Calculated properties

[r2SCAN+rVV10] MnPtNi₂ in C2/m: magnetic moment per atom = 1.4 Bohr magnetons per atom
[r2SCAN+U] FeSn(PO₄)₂ in P2₁/m: average vibrational frequency of the iron atoms = 192 1/cm, average vibrational frequency of the tin atoms = 204 1/cm, average vibrational frequency of the phosphorus atoms = 639 1/cm, average vibrational frequency of the oxygen atoms = 519 1/cm
[HSE06+SOC] ZrCu2P2 in P-3m1: ni(300 K) = 6e+20 cm⁻³, ni(600 K) = 6.2e+20 cm⁻³, ni(900 K) = 6.6e+20 cm⁻³
[vdW-DF3-opt2] SrNiRuSi₂ in F222: theoretical band gap Eg = 0.0 eV
[r2SCAN+rVV10] Sr₂P in R3̄m: unscreened plasma frequency = 1.57 eV, rms Fermi velocity ⟨v_F²⟩^(1/2) = 3.57 ×10⁵ m/s, product of electrical resistivity ρ and carrier mean free path λ = 73.9 ×10⁻¹⁶ Ω m², lowest free-carrier plasma energy = 1.33 eV, max. plasma freq. = 1.68 eV, electrical resistivity times electron mean free path (ρ·λ) for transport along the best axis = 61.2 ×10⁻¹⁶ Ω m²
[r2SCAN meta-GGA] Nb₅Ir₄Pt in P4/mmm: bulk modulus K = 269 GPa
[r2SCAN+SOC] CsAg3Se2 in C2/m (remark: The undoped crystal's own electrons and holes change the coefficient by 10 μV/K or more up to 10¹⁸ per cm³ at 600 K and up to 10¹⁹ at 900 K, and the second set's often at heavier doping and lower temperature too. Those values, of which some even have their sign reversed, hang on the gap, and on giving electrons and holes the same relaxation time. r2SCAN usually makes a gap too narrow. HSE06 gives these bands a gap of 0.94 eV): 300 K undoped thermopower along the axis of third-highest σ = -819 uV/K, 600 K undoped thermopower along the axis of third-highest σ = -388 uV/K, 900 K undoped thermopower along the axis of third-highest σ = -247 uV/K
[r2SCAN meta-GGA] Ti₃AgN in Pm3̄m: maximum atomic magnetic moment μ_max = 0.22 μ_B, volume magnetization μ0M = 0.00 T, absolute value of the spin polarization at EF = 0.00 %, energy of the lowest non-ferromagnetic order relative to the ferromagnetic state = -4 meV per magnetic atom
[HSE06 hybrid DFT] NiSO₄ (nickel sulfate) in Pnma: theoretical band gap Eg = 5.2 eV
[HSE06 hybrid DFT] Al₆P₂AsSb₃ in P3m1, +3% biaxial strain in the (11-20) plane: theoretical band gap Eg = 0.7 eV
[r2SCAN+U] NpO₂(SO₄) in P2₁/c: enthalpy of formation = -2.2 eV/atom
[r2SCAN meta-GGA] HoGaO₃ in Pnma: κL along a at 300 K (BTE, r2SCAN) = 6.68 W/mK, lattice thermal conductivity along the b axis at 300 K (BTE, r2SCAN) = 7.04 W/mK, c-axis lattice thermal conductivity at 300 K from the Boltzmann transport equation with r2SCAN = 7.22 W/mK, thermal-conductivity-weighted median phonon mean free path at 300 K from r2SCAN BTE calculations = 52.9 nm, average lattice thermal conductivity κL at 300 K without isotope scattering (Boltzmann transport equation, r2SCAN) = 7.01 W/mK, four-phonon (4ph) share of scattering among the phonons responsible for heat transport at 300 K from the Peierls–Boltzmann equation in r2SCAN = 7.0 %
[DD-r2SCANH] Al2WO6 in P-31m: theoretical band gap Eg = 4.5 eV
[r2SCAN meta-GGA] AgIn(HPO₄)₂ in P2₁/c: V/N = 11 Å³/atom
[HSE06 hybrid DFT] Ni3AgN in Pm-3m: lowest optical-branch frequency at the BZ center (negative for an imaginary mode) = 149.2 1/cm
[r2SCAN meta-GGA] Zn₃Mo₂O₉(010) slab in P2₁/m, half a layer of Zn termination above 2 O: Δz of surface Zn (positive away from the slab center) = -0.49 Å